Calculated properties

ZnScO2 in P3m1 / r2SCAN / volume of the conventional unit cell: 1002 Å³ / number of formula units Z: 20 / volume per atom: 12.52 Å³
IrGa2 in P-62m / r2SCAN / volume of the conventional unit cell: 133.6 Å³ / number of formula units Z: 3
cubic PbTiO3 in Pm-3m / PBE / volume of the unit cell: 62.98 Å³ / number of formula units Z: 1
Ca3NiMnO6 in R-3c / PBEsol (remark: not the ground state) / volume of the unit cell (hexagonal axes): 740.7 Å³ / number of formula units Z: 6
Ti2TaIr in P42/mmc / BEEF-vdW / unit cell volume (Z = 2): 130.5 Å³
Sr2Ca3Ag4 in P21/c / r2SCAN / cell volume V: 540.0 Å³ / number of atoms in the cell: 18
EuGe2-type SrGe2 / r2SCAN / conventional cell volume (3 atoms): 76.11 Å³ / volume per atom: 25.37 Å³
Cs2AuCl in Fm-3m / PET-OMat-S (machine-learned potential) / unit-cell volume: 640.8 Å³ / number of atoms in the cell: 16
MgY2GaO in P4/mmm / r²SCAN-L / cell volume (Z = 1): 94.26 Å³
orthorhombic-I HfO2 in Pbca / PBE / cell volume (Z = 8): 275.4 Å³
MgCdS2 in P1 / WC / cell volume: 186.9 Å³ / number of formula units Z: 2 / volume per atom: 23.37 Å³
BaAu2SnTe2Se2 in C2 / PBEsol (remark: doubtful: it relaxed to a cell whose proportions differ from the given one's by over 8%) / volume of the conventional unit cell: 487.3 Å³ / number of formula units Z: 2 / volume per atom: 30.45 Å³
CdZnSe2 in Pmn21 / PBEsol / cell volume: 201.1 Å³ / number of formula units Z: 2
BaAgGe in P4/nmm / PBEsol / unit cell volume (Z = 2): 159.2 Å³ / volume per atom: 26.54 Å³
Hg3SSe2 in P3m1 / Stillinger-Weber (force field) / volume of the conventional unit cell (Z = 2): 324.9 Å³ / volume per atom: 27.08 Å³
CsErMnBr6 in P312 / r²SCAN+U+rVV10 / cell volume V (Z = 1): 344.1 Å³